Calculated properties

r²SCAN run on Co1 Sn2 [I4/mcm] finished: magnetic moment = 0.00 μB per atom
HSE06 run on Fe1 Pt4 [I4/m], (100) face, 9.2 Å thick film finished: magnetic moment = 1.05 μB per atom
r²SCAN+U run on Cl6 Hg1 Pu1 Rb1 [P-31c] finished: magnetic moment = 0.56 μB per atom
r²SCAN run on Co5 Ti1 [Cmmm] finished: magnetic moment = 1.15 μB per atom
r²SCAN+rVV10 run on Pt1 Sb3 Zr2 [P-4m2] finished: magnetic moment = 0.00 μB per atom
r²SCAN+rVV10 run on Al3 C3 Sc1 [P63/mmc] finished: magnetic moment = 0.00 μB per atom
r²SCAN+U run on Cs2LaNp3O12 [C2/m] finished: magnetic moment = 0.00 μB per atom
r²SCAN+rVV10 run on Cd1 Ir2 Se4 [Fd-3m] finished: magnetic moment = 0.00 μB per atom
HSE06 run on UIr2Ge2 [P4/nmm], (100) surface, 4.1 Å film (remark: not the ground state) finished: magnetic moment = 0.44 μB per atom
r²SCAN+rVV10 run on Bi1 Mn1 Na1 Se3 [P21/m] finished: magnetic moment = 0.00 μB per atom
LDA+U run on Fe1 P1 [I4/mmm] finished: magnetic moment = 0.00 μB per atom
r²SCAN run on Al4 Co5 V1 [P4/mmm] finished: magnetic moment = 0.00 μB per atom
r²SCAN run on Ge1 Mn4 Nb9 [I4/mcm] finished: magnetic moment = 0.00 μB per atom
r²SCAN run on α-TiAu finished: magnetic moment = 0.00 μB per atom
r²SCAN+rVV10 run on Li2 Np1 O6 Pb2 [P-3] finished: magnetic moment = 0.09 μB per atom
r²SCAN run on Nd2Co3Al9 [Cmcm] (remark: 4f moments left out) finished: magnetic moment = 0.00 μB per atom
r²SCAN+U+rVV10 run on Cs2 I6 Li1 Ni1 [P-3m1] finished: magnetic moment = 0.00 μB per atom
r²SCAN+rVV10 run on Nb2VS4 [P-31m] (remark: the magnetic order is undecided) finished: magnetic moment = 0.14 μB per atom
rev-vdW-DF2 run on Bi1 Ca2 O1 [I4/mcm] finished: magnetic moment = 0.00 μB per atom
optB86b-vdW run on La2 N1 [R-3m] (remark: the magnetic order is undecided) finished: magnetic moment = 0.09 μB per atom
r²SCAN run on Bi2 Ca4 O9 [R-3c] finished: magnetic moment = 0.00 μB per atom
r²SCAN+U run on Ni2 O7 P2 [Cc] finished: magnetic moment = 0.00 μB per atom
r²SCAN run on zinc-blende MnP finished: magnetic moment = 2.00 μB per atom; vs observed: MnP (Pnma): saturation moment per atom 0.65 μB (single crystal, 0 K)
r²SCAN+rVV10 run on As5 Cu1 Sn3 [Cm] finished: magnetic moment = 0.00 μB per atom